Computed values

## La2Pt8B [Amm2]
DFT (r2SCAN) results
La 5d orbital occupancy per atom: 2.0
occupied La 5d band centre relative to EF: -3.48 eV
La 4f orbital occupancy per atom: 0.2
occupied La 4f band centre relative to EF: -2.40 eV
Pt 5d orbital occupancy per atom: 8.9
occupied Pt 5d band centre relative to EF: -3.35 eV

## La3(BO3)S3 [P-1, No. 2]
DFT (r2SCAN) results
La 5d orbital occupancy per atom: 1.5
barycentre of the filled part of the La 5d band referenced to the valence band edge Ev: -3.10 eV
La 4f orbital occupancy per atom: 0.2
barycentre of the filled part of the La 4f band referenced to the valence band edge Ev: -1.76 eV
B 2p orbital occupancy per atom: 1.0
barycentre of the filled part of the B 2p band referenced to the valence band edge Ev: -5.63 eV

## Ca2Ag3ZnAl4 [P-4m2, No. 115]
DFT (r2SCAN) results
Ag 4d orbital occupancy per atom: 9.8
occupied Ag 4d band centre relative to EF: -5.66 eV
Zn 3d orbital occupancy per atom: 9.9
occupied Zn 3d band centre relative to EF: -7.51 eV
Al 3p orbital occupancy per atom: 2.7
occupied Al 3p band centre relative to EF: -2.55 eV

## CsSm2CuSe4 [Cmcm]
r2SCAN+rVV10 results
Cs 5p orbital occupancy per atom: 6.0
barycentre of the filled part of the Cs 5p band referenced to the valence band edge Ev: -8.23 eV
Sm 5d orbital occupancy per atom: 1.9
Cu 3d orbital occupancy per atom: 9.8
barycentre of the filled part of the Cu 3d band referenced to the valence band edge Ev: -1.75 eV
Se 4p orbital occupancy per atom: 4.8

## BaEu2ZnO5 [Pnma]
DFT (r2SCAN) results
Ba 5p orbital occupancy per atom: 5.9
barycentre of the filled part of the Ba 5p band referenced to the valence band edge Ev: -11.74 eV
Eu 5d orbital occupancy per atom: 1.3
barycentre of the filled part of the Eu 5d band referenced to the valence band edge Ev: -2.98 eV
Eu 4f orbital occupancy per atom: 6.2
barycentre of the filled part of the Eu 4f band referenced to the valence band edge Ev: -1.11 eV

## La3Co3Sb [P2_1/m, No. 11]
DFT (r2SCAN) results
Sb 5s orbital occupancy per atom: 1.5
occupied Sb 5s band centre relative to EF: -9.05 eV
Sb 5p orbital occupancy per atom: 3.8
occupied Sb 5p band centre relative to EF: -2.29 eV

## Gd2Ag2SeS3 [Cm, No. 8]
DFT (r2SCAN) results
Ag 4d orbital occupancy per atom: 9.8
barycentre of the filled part of the Ag 4d band referenced to the valence band edge Ev: -3.64 eV
Gd 5d orbital occupancy per atom: 1.8
Gd 4f orbital occupancy per atom: 7.1
barycentre of the filled part of the Gd 4f band referenced to the valence band edge Ev: -5.01 eV
Se 4p orbital occupancy per atom: 4.7

## Tl3U3NpS8 [R-3m, No. 166]
r2SCAN+rVV10 results
Np 6d orbital occupancy per atom: 2.0
Np 5f orbital occupancy per atom: 4.1
occupied Np 5f band centre relative to EF: -1.17 eV
S 3p orbital occupancy per atom: 4.5
occupied S 3p band centre relative to EF: -3.78 eV

## SrY2Al9 [R-3m, No. 166]
DFT (r2SCAN) results
Y 4d orbital occupancy per atom: 2.2
occupied Y 4d band centre relative to EF: -2.04 eV
Al 3p orbital occupancy per atom: 2.2
occupied Al 3p band centre relative to EF: -3.54 eV

## BaZnOS (barium zinc oxysulfide) [Cmcm, No. 63]
DFT (r2SCAN) results
Ba 5p orbital occupancy per atom: 5.9
barycentre of the filled part of the Ba 5p band referenced to the valence band edge Ev: -11.79 eV
Zn 3d orbital occupancy per atom: 9.9
barycentre of the filled part of the Zn 3d band referenced to the valence band edge Ev: -5.82 eV
O 2p orbital occupancy per atom: 5.4
barycentre of the filled part of the O 2p band referenced to the valence band edge Ev: -2.22 eV

## Ba2GaSn3 [Cm, No. 8]
DFT (r2SCAN) results
Ba 5p orbital occupancy per atom: 6.0
occupied Ba 5p band centre relative to EF: -13.93 eV
Ga 4s orbital occupancy per atom: 1.4
occupied Ga 4s band centre relative to EF: -6.07 eV
Ga 4p orbital occupancy per atom: 2.5
occupied Ga 4p band centre relative to EF: -2.45 eV

## FeB2 [Pmmn]
DFT (r2SCAN) results
Fe 3d orbital occupancy per atom: 6.8
occupied Fe 3d band centre relative to EF: -2.94 eV
B 2p orbital occupancy per atom: 2.4
occupied B 2p band centre relative to EF: -5.55 eV

## LaMgAg [P-6m2, No. 187]
DFT (r2SCAN) results
La 5d orbital occupancy per atom: 2.7
occupied La 5d band centre relative to EF: -1.41 eV
La 4f orbital occupancy per atom: 0.1
occupied La 4f band centre relative to EF: -1.04 eV
Ag 4d orbital occupancy per atom: 9.8
occupied Ag 4d band centre relative to EF: -4.89 eV

## Cs6Au3Br2Cl [C2/m, No. 12]
r2SCAN+rVV10 results
Cl 3p orbital occupancy per atom: 5.8
barycentre of the filled part of the Cl 3p band referenced to the valence band edge Ev: -1.77 eV

## La5AuIn4 [P4/mmm]
DFT (r2SCAN) results
In 5s orbital occupancy per atom: 1.2
occupied In 5s band centre relative to EF: -5.29 eV
In 5p orbital occupancy per atom: 2.0
occupied In 5p band centre relative to EF: -1.41 eV

## MnRhIrO6 [P-31c, No. 163]
r2SCAN+U results
O 2p orbital occupancy per atom: 4.8
occupied O 2p band centre relative to EF: -4.31 eV

## NiOBr [P4/nmm, No. 129]
r2SCAN+U+rVV10 results
Ni 3d orbital occupancy per atom: 8.2
occupied Ni 3d band centre relative to EF: -3.35 eV
O 2p orbital occupancy per atom: 5.2
occupied O 2p band centre relative to EF: -3.40 eV
Br 4p orbital occupancy per atom: 5.0
occupied Br 4p band centre relative to EF: -3.31 eV

## TiRhIrAl [F-43m, No. 216]
DFT (r2SCAN) results
Ti 3d orbital occupancy per atom: 2.7
occupied Ti 3d band centre relative to EF: -3.48 eV
Rh 4d orbital occupancy per atom: 8.4
occupied Rh 4d band centre relative to EF: -3.69 eV
Ir 5d orbital occupancy per atom: 8.1
occupied Ir 5d band centre relative to EF: -3.98 eV

## MgHfAu4 [C2/m, No. 12]
DFT (r2SCAN) results
Hf 5d orbital occupancy per atom: 3.2
occupied Hf 5d band centre relative to EF: -3.17 eV
Au 5d orbital occupancy per atom: 9.7
occupied Au 5d band centre relative to EF: -4.97 eV

## AgNbMoO6 [P-31c]
DFT (r2SCAN) results
O 2p orbital occupancy per atom: 4.8
barycentre of the filled part of the O 2p band referenced to the valence band edge Ev: -3.82 eV

## Sr3Ir2Ge3 [Cmcm, No. 63]
DFT (r2SCAN) results
Ir 5d orbital occupancy per atom: 8.3
occupied Ir 5d band centre relative to EF: -2.59 eV
Ge 4s orbital occupancy per atom: 1.6
occupied Ge 4s band centre relative to EF: -8.60 eV
Ge 4p orbital occupancy per atom: 3.2
occupied Ge 4p band centre relative to EF: -2.65 eV

## Pb4La3BiO14 [C2, No. 5]
DFT (r2SCAN) results
La 4f orbital occupancy per atom: 0.2
barycentre of the filled part of the La 4f band referenced to the valence band edge Ev: -1.33 eV
Bi 6s orbital occupancy per atom: 1.8
barycentre of the filled part of the Bi 6s band referenced to the valence band edge Ev: -7.98 eV
Bi 6p orbital occupancy per atom: 1.3
barycentre of the filled part of the Bi 6p band referenced to the valence band edge Ev: -3.17 eV

## BaSr2Ge3S9 [P-1, No. 2]
r2SCAN+rVV10 results
Ba 5p orbital occupancy per atom: 6.0
barycentre of the filled part of the Ba 5p band referenced to the valence band edge Ev: -12.07 eV
Ge 4s orbital occupancy per atom: 1.2
barycentre of the filled part of the Ge 4s band referenced to the valence band edge Ev: -10.07 eV
Ge 4p orbital occupancy per atom: 2.2
S 3p orbital occupancy per atom: 4.9

## C4H3Cl4O4Rb [P-1, No. 2]
r2SCAN+rVV10 results
O 2p orbital occupancy per atom: 4.7
barycentre of the filled part of the O 2p band referenced to the valence band edge Ev: -3.20 eV
Cl 3p orbital occupancy per atom: 5.1
barycentre of the filled part of the Cl 3p band referenced to the valence band edge Ev: -2.17 eV